DFT results

With r²SCAN + SOC, we obtain for YCuO3 in Pbcm (remark: The undoped crystal's own electrons and holes change the coefficient by 10 μV/K or more up to 10¹⁸ per cm³ at 900 K, and the second set's often at heavier doping and lower temperature too. Those values hang on the gap, and on giving electrons and holes the same relaxation time. r2SCAN usually makes a gap too narrow) a thermoelectric power of the undoped crystal at 900 K with density-of-states scattering of 359 uV/K.
Calculations on CuInSiTe4 in I-4 with r²SCAN + SOC (remark: The undoped crystal's own electrons and holes change the coefficient by 10 μV/K or more up to 10¹⁸ per cm³ at 900 K, and the second set's often at heavier doping and lower temperature too. Those values hang on the gap, and on giving electrons and holes the same relaxation time. r2SCAN usually makes a gap too narrow. HSE06 gives these bands a gap of 1.51 eV) yield a thermoelectric power of the undoped crystal at 600 K with density-of-states scattering of 538 uV/K and a thermoelectric power of the undoped crystal at 900 K with density-of-states scattering of 231 uV/K.